DFT results

r²SCAN+SOC run on Ga2InP3 (space group No. 186) finished: conventional cell volume (Z = 2) = 264.4 Å³
r2SCAN run on Ca2NiB (space group P-6m2) finished: conventional cell volume (Z = 1) = 77.60 Å³
rSCAN run on CN5Ta6 (space group No. 162) finished: conventional cell volume (12 atoms) = 128.0 Å³
r²SCAN+rVV10 run on Ba3Ga2N4 (space group Pnna) finished: conventional cell volume = 646.2 Å³, number of formula units Z = 4
r2SCAN run on HfInS2 (space group No. 166) finished: conventional cell volume (hexagonal axes) = 294.0 Å³, number of formula units Z = 3, volume per atom = 24.50 Å³
rev-vdW-DF2 run on O3PbSn (space group No. 167) finished: conventional cell volume (hexagonal axes, Z = 6) = 412.9 Å³
r2SCAN run on CuHgTi2 (space group No. 129) finished: conventional cell volume (8 atoms) = 131.8 Å³, volume per atom = 16.48 Å³
PBEsol run on AlBa3O6Sc (space group No. 107) finished: conventional cell volume (22 atoms) = 341.0 Å³
SevenNet-l3i5 (machine-learned potential) run on Al2GaMgSr (space group No. 44) finished: conventional cell volume (Z = 2) = 231.2 Å³
HSE06 run on Sc2HfTl (space group P4/mmm) finished: conventional cell volume (4 atoms) = 93.03 Å³, volume per atom = 23.26 Å³
MACE-MPA-0 (machine-learned potential) run on Cu2GeO4Pb (space group No. 164) finished: conventional cell volume = 114.3 Å³, number of formula units Z = 1, volume per atom = 14.29 Å³
PET-MAD-S 1.6 (machine-learned potential) run on O2Ti3VZr2 (space group No. 44) finished: conventional cell volume = 230.9 Å³, number of formula units Z = 2
SevenNet-0 (machine-learned potential) run on Ga2O7Si2 (space group No. 12) finished: conventional cell volume = 237.2 Å³, number of formula units Z = 2
r2SCAN run on YNi3Al4O12 (space group Im-3) finished: conventional cell volume = 357.2 Å³, number of atoms in the cell = 40, volume per atom = 8.930 Å³
vdW-DF-C09 run on BiIS (space group No. 11) finished: conventional cell volume (Z = 2) = 199.3 Å³
SevenNet-l3i5+D3(BJ) (machine-learned potential) run on Ca2F2S (space group No. 139) finished: conventional cell volume = 163.5 Å³, number of atoms in the cell = 10
LDA run on NSc2Si2Y2 (space group No. 139) finished: conventional cell volume (Z = 2) = 260.9 Å³
r2SCAN run on Pd4Zr3 (space group No. 148) finished: conventional cell volume (hexagonal axes) = 758.5 Å³, number of atoms in the cell = 42
LDA run on Ag5PdSn2 (space group Pmm2) finished: conventional cell volume = 136.8 Å³, number of formula units Z = 1
PBE run on CdTe (space group No. 225) finished: conventional cell volume = 2347 Å³, number of formula units Z = 32
PBEsol run on NiPd2Si2 (space group No. 156) finished: conventional cell volume = 150.7 Å³, number of formula units Z = 2
r²SCAN+D3(BJ) run on PtS2TaTe2 (space group No. 10) finished: conventional cell volume (6 atoms) = 144.5 Å³
r2SCAN run on LiO4SiY (space group No. 62) finished: conventional cell volume (28 atoms) = 334.9 Å³
rVV10 run on C3H3IO2 (space group No. 64) finished: conventional cell volume (72 atoms) = 950.3 Å³
r2SCAN run on FeNi2O4 (space group No. 227) finished: conventional cell volume = 535.4 Å³, number of atoms in the cell = 56
B3LYP+SOC run on SrN3Cl (space group P21/m) finished: conventional cell volume = 178.7 Å³, number of formula units Z = 2, volume per atom = 17.87 Å³
r²SCAN+D3(BJ) run on Nb2Se8VW (space group No. 25) finished: conventional cell volume (Z = 1) = 257.1 Å³
PBE run on Ta (space group No. 225) finished: conventional cell volume = 75.44 Å³, number of atoms in the cell = 4
r2SCAN run on GaGe2SbTi2 (space group No. 63) finished: conventional cell volume (Z = 4) = 417.4 Å³
r2SCAN run on As5SeY6 (space group No. 12) finished: conventional cell volume = 589.4 Å³, number of atoms in the cell = 24, volume per atom = 24.56 Å³
PBEsol run on AlCuNi (space group No. 63) finished: conventional cell volume (12 atoms) = 139.5 Å³
PET-OMat-S (machine-learned potential) run on KNbO2 (space group No. 160) finished: conventional cell volume (hexagonal axes) = 157.8 Å³, number of formula units Z = 3